Calculated properties

Compound; Symmetry; Theory; Unit cell volume (Z = 4) [Å³]
In2SnBi2; C2/m, monoclinic; rev-vdW-DF2; 620.6